r²SCAN gives Li3U3S8 in R-3m, No. 166 a cell volume (hexagonal axes) of 1013 Å³, a number of atoms in the cell of 42 and a volume per atom of 24.12 Å³.
r²SCAN gives ordered Hf0.5Ti0.5MoO4 in P2/m, No. 10 a cell volume (12 atoms) of 137.6 Å³ and a volume per atom of 11.47 Å³.
PBE+U predicts that cubic SrTiO3 in Pm-3m, No. 221 has a cell volume (Z = 1) of 62.00 Å³.
r2SCAN+rVV10 gives BeAl2Te4 in I-4, No. 82 a cell volume of 401.5 Å³ and a number of formula units Z of 2.
GFN1-xTB (tight binding) predicts that ordered WS1.5Se0.5 in Pm, No. 6 has a cell volume of 208.7 Å³ and a number of atoms in the cell of 12.
BLYP predicts that K5AuO2Te in P4/mmm, No. 123 has a cell volume (9 atoms) of 289.8 Å³ and a volume per atom of 32.20 Å³.
optPBE-vdW gives ordered In0.8Al0.2N in R3m, No. 160 a cell volume (hexagonal axes) of 452.4 Å³ and a number of atoms in the cell of 30.
PET-OMAD-S (machine-learned potential) gives Mg2SSe in R-3m, No. 166 a cell volume (hexagonal axes) of 225.1 Å³ and a number of formula units Z of 3.
MACE-MPA-0 (machine-learned potential) gives Ag2PdSn in F-43m, No. 216 a cell volume of 292.1 Å³ and a number of formula units Z of 4.
r2SCAN+rVV10 predicts that BiSbSe4 in C2/m has a cell volume (24 atoms) of 713.3 Å³.
HSE12s gives LiCo2Si in Fm-3m, No. 225 a cell volume (Z = 4) of 154.2 Å³.
r2SCAN+rVV10 gives CuScSe2 in C2/m a cell volume (Z = 4) of 326.7 Å³ and a volume per atom of 20.42 Å³.
MACE-MPA-0 (machine-learned potential) predicts that Ir2NiCuAl2 in P4mm, No. 99 has a cell volume of 155.3 Å³ and a number of atoms in the cell of 12.
PET-OMAD-S (machine-learned potential) gives SnGeO4 in I41/a a cell volume of 248.8 Å³ and a number of formula units Z of 4.
r2SCAN+rVV10 predicts that Ba3P14 in C2, No. 5 has a cell volume of 940.8 Å³ and a number of atoms in the cell of 34.
PBEsol gives ScCuSeTe in R-3m, No. 166 a cell volume (hexagonal axes) of 559.6 Å³ and a number of formula units Z of 6.
PBEsol predicts that LiSnCl3 in P1, No. 1 has a cell volume of 137.2 Å³ and a number of atoms in the cell of 5.
PBEsol predicts that Ru3Rh in P-6m2, No. 187 has a cell volume of 53.46 Å³ and a number of atoms in the cell of 4.
PBEsol predicts that LaZrNi4Ga2 in P-6m2, No. 187 has a cell volume of 125.9 Å³, a number of formula units Z of 1 and a volume per atom of 15.74 Å³.
SevenNet-l3i5 (machine-learned potential) gives ScSi2VO8 in I-4m2, No. 119 a cell volume of 248.0 Å³ and a number of formula units Z of 2.
BEEF-vdW predicts that Ga4NAs2Sb in I-4, No. 82 has a cell volume (16 atoms) of 349.4 Å³.
r2SCAN+rVV10 predicts that RhNi2Te6 in P-31m has a cell volume of 208.7 Å³ and a number of formula units Z of 1.
PET-MAD-S 1.6 (machine-learned potential) gives Ag in Fm-3m, No. 225 a cell volume of 69.85 Å³ and a number of atoms in the cell of 4.
PBE+D3 predicts that BiPF10 in P-1, No. 2 has a cell volume (12 atoms) of 181.2 Å³.
vdW-DF-cx gives stannite Cu2ZnGeS4 in I-42m, No. 121 a cell volume of 302.6 Å³ and a number of atoms in the cell of 16.
MACE-MPA-0 (machine-learned potential) predicts that HfTi3Ru2 in Amm2, No. 38 has a cell volume of 192.5 Å³ and a number of formula units Z of 2.
HSE06 gives Ta3Au2 in I4/mmm, No. 139 a cell volume of 175.4 Å³, a number of atoms in the cell of 10 and a volume per atom of 17.54 Å³.
PBE gives Li4CuAlS4 in P2_1/m, No. 11 a cell volume (Z = 2) of 328.2 Å³ and a volume per atom of 16.41 Å³.
HSE06 predicts that In2Al4AsPSb4 in Cm, No. 8 has a cell volume (24 atoms) of 682.9 Å³ and a volume per atom of 28.46 Å³.
r²SCAN gives Ca2GaNbO6 in I4/m, No. 87 a cell volume of 230.7 Å³ and a number of atoms in the cell of 20.
PET-OMat-S (machine-learned potential) predicts that Be4Se3S in P-43m, No. 215 has a cell volume of 132.9 Å³ and a number of formula units Z of 1.
EAM (force field) predicts that Ta8Au in I4/mmm, No. 139 has a cell volume of 327.6 Å³ and a number of atoms in the cell of 18.